First-principles data

rhombohedral Mo2NSn (space group R3m, #160) by PBEsol -> volume of the conventional unit cell (hexagonal axes) 173.7 Å³, number of atoms in the cell 12, volume per atom 14.48 Å³
trigonal CsF6LiPd (space group P312, #149) by r2SCAN -> volume of the conventional unit cell 157.1 Å³, number of atoms in the cell 9
tetragonal AlNaS4Si (space group I-4, #82) by PBE -> volume of the conventional unit cell (Z = 2) 339.8 Å³
rhombohedral Cd2Hg2MgS5 (space group R3m, #160) by PET-OMat-S (machine-learned potential) -> volume of the conventional unit cell (hexagonal axes) 775.2 Å³, number of formula units Z 3
orthorhombic GeO4Zn3 (space group P212121, #19) by r2SCAN -> volume of the conventional unit cell (Z = 4) 417.9 Å³, volume per atom 13.06 Å³
WCu2Al (space group P4/mmm) by PBEsol -> volume of the conventional unit cell 52.12 Å³, number of formula units Z 1
cubic RhV (space group Pm-3m, #221) by MACE-MPA-0 (machine-learned potential) -> volume of the conventional unit cell 28.26 Å³, number of atoms in the cell 2
TlAlS2 (space group I4/mcm) by r2SCAN+rVV10 -> volume of the conventional unit cell 371.8 Å³, number of formula units Z 4
tetragonal Al4CuIr (space group I422, #97) by PBE -> volume of the conventional unit cell 185.3 Å³, number of atoms in the cell 12, volume per atom 15.44 Å³
InHOSe (space group P21/m) by r2SCAN -> volume of the conventional unit cell (8 atoms) 137.0 Å³, volume per atom 17.12 Å³
Ca4Nb2O9 (space group P21/c) by r2SCAN -> volume of the conventional unit cell 765.0 Å³, number of atoms in the cell 60
orthorhombic CrCsI3 (space group Pbcn, #60) by r2SCAN+rVV10 -> volume of the conventional unit cell 775.2 Å³, number of formula units Z 4, volume per atom 38.76 Å³
AlSiTe3 (space group C2/m) by r2SCAN+rVV10 -> volume of the conventional unit cell (20 atoms) 585.0 Å³
hexagonal AuInZr (space group P63mc, #186) by HSEsol -> volume of the conventional unit cell (6 atoms) 122.1 Å³
cubic InIr7 (space group Fm-3m, #225) by LDA -> volume of the conventional unit cell (32 atoms) 457.2 Å³
orthorhombic AlMg2Ni2O8Ru (space group Cmm2, #35) by r2SCAN+U -> volume of the conventional unit cell (28 atoms) 292.6 Å³
SrBrCl (space group P4/nmm) by HSE06 -> volume of the conventional unit cell (6 atoms) 174.0 Å³, volume per atom 29.00 Å³
monoclinic ordered K0.5Na0.5InBr2 (space group P2/m, #10) by HSE06 -> volume of the conventional unit cell (8 atoms) 280.2 Å³
cubic EuRu4Sb12 (space group Im-3, #204) by r2SCAN+D4 -> volume of the conventional unit cell (34 atoms) 806.5 Å³
tetragonal AuIn3Ti4 (space group P4/mmm, #123) by HSE06 -> volume of the conventional unit cell 146.5 Å³, number of formula units Z 1, volume per atom 18.31 Å³
hexagonal BOs (space group P-6m2, #187) by SG4 -> volume of the conventional unit cell (2 atoms) 20.46 Å³
tetragonal BCRhY (space group P4/nmm, #129) by SOGGA11 -> volume of the conventional unit cell 107.0 Å³, number of atoms in the cell 8
AgBi3O4Cl2 (space group Amm2) by r2SCAN -> volume of the conventional unit cell 368.4 Å³, number of formula units Z 2
monoclinic ordered Ga0.875Al0.125N (space group Cm, #8) by CHGNet 0.3.0 (machine-learned potential) -> volume of the conventional unit cell (32 atoms) 369.7 Å³